Calculated properties

Formula; Space group; Theory; Result
Nb5As3; Pnma; r2SCAN; "free-carrier plasma frequency 1.90 eV; √⟨v_F²⟩ 2.08 ×10⁵ m/s; product of resistivity and mean free path 31.1 ×10⁻¹⁶ Ω m²; lowest plasma frequency ωp 1.63 eV; maximum plasma frequency 2.13 eV; resistivity scaling figure of merit ρλ for the best axis 25.3 ×10⁻¹⁶ Ω m²"
Na/Ge(110) Schottky junction; -; r²SCAN with HSE06 band edges; "n-type Schottky barrier height 0.69 eV; p-type Schottky barrier height -0.03 eV"
BaNb4O10; P1; HSE06; theoretical smallest direct band-gap energy Eg,dir 0.67 eV
C₈H₁₂O₄S; P2₁; r²SCAN+rVV10; effective mass of electrons 6.10 mₑ
MgTe₂(100) [Pa3̄] covered by Sr₄P₂O(001) [I4/mmm]; -; r²SCAN+rVV10; "work of separation 1.49 J m-2; shortest interatomic distance across the interface 2.52 angstrom; interface dipole Δ -1.12 eV"
MnNbO4; P2/c; r²SCAN+U shifted to the HSE06 gap; "theoretical excess of the optical onset over the energy gap 0.02 eV; direct-transition absorption onset at α = 10 × 10⁴ cm⁻¹ 2.47 eV; direct absorption coefficient at 589 nm 1.6 per μm; maximum theoretical PV efficiency for a 0.5-micrometer-thick absorber (direct absorption only) 20.5 %"
BaSrTa2O7; Immm; r2SCAN; "hole effective mass along a 0.88 mₑ; hole effective mass along [010] 21 mₑ"
Ga₂AlAsSb₂; I4̄m2; HSE06; softest optical mode frequency at q = 0 (negative if unstable) 60.16 cm-1